r²SCAN predicts that YAg2Sn2 (I4/mmm, No. 139) has a field gradient Vzz (Y) of 3.57 ×10²¹ V/m², a field gradient's asymmetry (Y) of 0.00, a field gradient Vzz (Ag) of -2.06 ×10²¹ V/m², a field gradient's asymmetry (Ag) of 0.00, a field gradient Vzz (Sn) of 8.87 ×10²¹ V/m² and a field gradient's asymmetry (Sn) of 0.00. r²SCAN gives NbPd12Au3 (P4/mmm) a field gradient Vzz (Nb) of -0.80 ×10²¹ V/m², a field gradient's asymmetry (Nb) of 0.00, a quadrupole coupling size (Nb) of 6.20 MHz and a highest NQR line (Nb) of 1.03 MHz. r2SCAN+rVV10 gives Ba4PI3 (Cmmm, No. 65) a field gradient Vzz (P) of -0.68 ×10²¹ V/m² and a field gradient's asymmetry (P) of 0.37. r2SCAN+rVV10 predicts that FrPbSb (C2/m, No. 12) has a field gradient Vzz (Fr) of -9.05 ×10²¹ V/m², a field gradient's asymmetry (Fr) of 0.52, a field gradient Vzz (Pb) of 14.0 ×10²¹ V/m², a field gradient's asymmetry (Pb) of 0.68, a field gradient Vzz (Sb) of -14.3 ×10²¹ V/m² and a field gradient's asymmetry (Sb) of 0.12. r²SCAN gives Sr2Pt5Ge3 (Ibam, No. 72) a field gradient Vzz (Sr) of -2.92 ×10²¹ V/m², a field gradient's asymmetry (Sr) of 0.64, a quadrupole coupling size (Sr) of 21.5 MHz and a highest NQR line (Sr) of 3.46 MHz. r²SCAN gives Sc4TiGa5 (P4/mmm, No. 123) a field gradient Vzz (Ti) of 0.32 ×10²¹ V/m², a field gradient's asymmetry (Ti) of 0.00, a quadrupole coupling size (Ti) of 1.93 MHz and a highest NQR line (Ti) of 0.414 MHz. r2SCAN+rVV10 predicts that C10H12FNO3 (P21) has a field gradient Vzz (N) of 2.56 ×10²¹ V/m², a field gradient's asymmetry (N) of 0.75, a quadrupole coupling size (N) of 1.27 MHz, a highest NQR line (N) of 1.19 MHz, a field gradient Vzz (F) of 27.4 ×10²¹ V/m² and a field gradient's asymmetry (F) of 0.17. r²SCAN predicts that La2PtAu3Ga4 (P-4m2, No. 115) has a field gradient Vzz (La) of 4.05 ×10²¹ V/m², a field gradient's asymmetry (La) of 0.30, a quadrupole coupling size (La) of 20.2 MHz and a highest NQR line (La) of 4.28 MHz. r²SCAN predicts that iridium oxide (Pa-3, No. 205) has a field gradient Vzz (O) of -10.1 ×10²¹ V/m², a field gradient's asymmetry (O) of 0.00, a quadrupole coupling size (O) of 6.27 MHz and a highest NQR line (O) of 1.88 MHz. r2SCAN+rVV10 predicts that Tl3Sc3PaS8 (R-3m) has a field gradient Vzz (Tl) of -7.72 ×10²¹ V/m², a field gradient's asymmetry (Tl) of 0.37, a field gradient Vzz (Sc) of 0.47 ×10²¹ V/m², a field gradient's asymmetry (Sc) of 0.81, a quadrupole coupling size (Sc) of 2.48 MHz and a highest NQR line (Sc) of 0.495 MHz. r2SCAN+rVV10 predicts that Na3Ag5Br8 (R-3m) has a field gradient Vzz (Na) of -0.039 ×10²¹ V/m², a field gradient's asymmetry (Na) of 0.71, a quadrupole coupling size (Na) of 0.099 MHz and a highest NQR line (Na) of 0.053 MHz. r2SCAN+rVV10 gives C26H24Br2CoN4O8 (P-1, No. 2) a field gradient Vzz (Co) of -12.4 ×10²¹ V/m², a field gradient's asymmetry (Co) of 0.94, a quadrupole coupling size (Co) of 126 MHz, a highest NQR line (Co) of 24.5 MHz, a field gradient Vzz (Br) of 73.3 ×10²¹ V/m² and a field gradient's asymmetry (Br) of 0.09. r2SCAN+rVV10 gives uranium oxytribromide (P4_2/mnm, No. 136) a field gradient Vzz (O) of 2.43 ×10²¹ V/m², a field gradient's asymmetry (O) of 0.08, a quadrupole coupling size (O) of 1.50 MHz and a highest NQR line (O) of 0.450 MHz. r2SCAN+rVV10 predicts that arsenic triacetate (R3c, No. 161) has a field gradient Vzz (As) of -25.7 ×10²¹ V/m², a field gradient's asymmetry (As) of 0.00, a quadrupole coupling size (As) of 193 MHz and a highest NQR line (As) of 96.7 MHz. r2SCAN+rVV10 predicts that LaPd3Bi3 (P6_3/m, No. 176) has a field gradient Vzz (La) of -3.54 ×10²¹ V/m², a field gradient's asymmetry (La) of 0.00, a quadrupole coupling size (La) of 17.6 MHz, a highest NQR line (La) of 3.78 MHz, a field gradient Vzz (Pd) of 8.97 ×10²¹ V/m² and a field gradient's asymmetry (Pd) of 0.30. r2SCAN+U predicts that Ra2V3HP6O22 (P-1, No. 2) has a field gradient Vzz (Ra) of 20.3 ×10²¹ V/m², a field gradient's asymmetry (Ra) of 0.15, a field gradient Vzz (H) of -0.55 ×10²¹ V/m², a field gradient's asymmetry (H) of 0.87, a quadrupole coupling size (H) of 0.038 MHz and a highest NQR line (H) of 0.037 MHz. r2SCAN+rVV10 gives C5H10BrN3O (P-1, No. 2) a field gradient Vzz (O) of -14.6 ×10²¹ V/m², a field gradient's asymmetry (O) of 0.80, a quadrupole coupling size (O) of 9.02 MHz, a highest NQR line (O) of 2.47 MHz, a field gradient Vzz (Br) of 2.80 ×10²¹ V/m² and a field gradient's asymmetry (Br) of 0.82. r²SCAN gives K3Ti2NbO8 (P-3m1, No. 164) a field gradient Vzz (Ti) of -4.73 ×10²¹ V/m², a field gradient's asymmetry (Ti) of 0.00, a quadrupole coupling size (Ti) of 28.2 MHz, a highest NQR line (Ti) of 6.05 MHz, a field gradient Vzz (Nb) of -1.19 ×10²¹ V/m² and a field gradient's asymmetry (Nb) of 0.00. r2SCAN+rVV10 gives Cs3Pb2Cl4F3 (Imm2) a field gradient Vzz (Pb) of 4.56 ×10²¹ V/m² and a field gradient's asymmetry (Pb) of 0.00. r2SCAN+rVV10 predicts that Tl2SnTe5 (I4/mcm) has a field gradient Vzz (Sn) of -3.01 ×10²¹ V/m² and a field gradient's asymmetry (Sn) of 0.00. r2SCAN+rVV10 predicts that Na2TlNp3Te6 (C2/m) has a field gradient Vzz (Na) of -0.096 ×10²¹ V/m², a field gradient's asymmetry (Na) of 0.25, a quadrupole coupling size (Na) of 0.240 MHz, a highest NQR line (Na) of 0.121 MHz, a field gradient Vzz (Tl) of -1.09 ×10²¹ V/m² and a field gradient's asymmetry (Tl) of 0.27. r2SCAN+rVV10 gives Ag2HgGeTe2Se2 (Fmm2, No. 42) a field gradient Vzz (Ag) of 3.59 ×10²¹ V/m². r²SCAN gives ScMo5 (C2/m, No. 12) a field gradient Vzz (Sc) of -0.78 ×10²¹ V/m², a field gradient's asymmetry (Sc) of 0.54, a quadrupole coupling size (Sc) of 4.16 MHz and a highest NQR line (Sc) of 0.865 MHz. r²SCAN gives Y2ZnC (P6_3/mmc, No. 194) a field gradient Vzz (Y) of 2.41 ×10²¹ V/m², a field gradient's asymmetry (Y) of 0.00, a field gradient Vzz (Zn) of -4.49 ×10²¹ V/m², a field gradient's asymmetry (Zn) of 0.00, a quadrupole coupling size (Zn) of 13.2 MHz and a highest NQR line (Zn) of 3.97 MHz.